RbZn(HSeO3)2Cl (P2/c), O vacancy, site 4g at 0.03 0.22 0.93 by r2SCAN with HSE06 band edges (remark: further charges may be stable) → zero-phonon line energy E<sub>ZPL</sub> for capture of an electron by the defect with charge +1 3.74 eV, E<sub>rel</sub> (e⁻ capture at q = +1) 1.43 eV, average phonon energy for electron capture in charge state +1 81 meV, classical energy barrier to non-radiative electron capture by the defect in charge state +1 0.94 eV, E<sub>em</sub> (radiative e⁻ capture, initial charge +1) 2.32 eV, emission FWHM at room temperature for electron capture in charge state +1 0.84 eV
Ta<sub>2</sub>Ca<sub>4</sub>O<sub>9</sub> (P2<sub>1</sub>/c), Ta<sub>Ca</sub> defect, Wyckoff position 2d (0.5, 0, 0.5) by r2SCAN with HSE06 band edges (remark: further charges may be stable) → zero-phonon energy for hole capture at a centre of charge +2 4.69 eV, reorganisation energy λ for hole capture by a centre of charge +2 0.77 eV, mean energy of the phonons coupled to hole capture by a centre of charge +2 81 meV, lower limit of the Huang-Rhys parameter for hole capture at q = +2 9.6, classical barrier height E<sub>b</sub> for nonradiative h⁺ capture at q = +2 4.97 eV, free-to-bound emission peak (radiative hole capture, initial q = +2) 3.92 eV
BaGeO3 (P212121), Sb on Ge's site by r2SCAN with HSE06 band edges → zero-phonon energy for hole capture at a centre of charge 0 3.50 eV, reorganisation energy λ for hole capture by a centre of charge 0 1.88 eV, mean energy of the phonons coupled to hole capture by a centre of charge 0 47 meV, lower limit of the Huang-Rhys parameter for hole capture at q = 0 40.1, classical barrier height E<sub>b</sub> for nonradiative h⁺ capture at q = 0 0.35 eV, free-to-bound emission peak (radiative hole capture, initial q = 0) 1.62 eV
spodumene (AlLiSi<sub>2</sub>O<sub>6</sub>), B<sub>Si</sub> defect by r2SCAN with HSE06 band edges (remark: further charges may be stable) → zero-phonon line energy E<sub>ZPL</sub> for capture of an electron by the defect with charge 0 5.77 eV, E<sub>rel</sub> (e⁻ capture at q = 0) 1.65 eV, average phonon energy for electron capture in charge state 0 89 meV, Huang–Rhys factor (lower bound) for electron capture in the 0 charge state 18.6, classical energy barrier to non-radiative electron capture by the defect in charge state 0 2.57 eV, E<sub>em</sub> (radiative e⁻ capture, initial charge 0) 4.12 eV
TaBa<sub>3</sub>NaO<sub>6</sub> (R-3c), Mg<sub>Na</sub> defect by r2SCAN with HSE06 band edges (remark: further charges may be stable) → zero-phonon energy for hole capture at a centre of charge 0 4.57 eV
scheelite-type YVO4 (I41/a), N on O's site by r2SCAN with HSE06 band edges (remark: further charges may be stable) → zero-phonon line energy E<sub>ZPL</sub> for capture of an electron by the defect with charge 0 2.28 eV
In<sub>2</sub>Li<sub>2</sub>SiSe<sub>6</sub> (Cc), V<sub>Si</sub> defect by r2SCAN+rVV10 with HSE06 band edges (remark: further charges may be stable) → zero-phonon energy for hole capture at a centre of charge +1 1.26 eV, reorganisation energy λ for hole capture by a centre of charge +1 1.53 eV, mean energy of the phonons coupled to hole capture by a centre of charge +1 9 meV, lower limit of the Huang-Rhys parameter for hole capture at q = +1 177.3, classical barrier height E<sub>b</sub> for nonradiative h⁺ capture at q = +1 0.01 eV
Tl3Cu3Ta2S8 (C2), Ta on Cu's site, site 4c at 0.13 0.25 0.68 by r2SCAN+rVV10 with HSE06 band edges → zero-phonon energy for hole capture at a centre of charge 0 1.44 eV, reorganisation energy λ for hole capture by a centre of charge 0 0.24 eV, mean energy of the phonons coupled to hole capture by a centre of charge 0 23 meV, lower limit of the Huang-Rhys parameter for hole capture at q = 0 10.7, classical barrier height E<sub>b</sub> for nonradiative h⁺ capture at q = 0 1.48 eV, free-to-bound emission peak (radiative hole capture, initial q = 0) 1.20 eV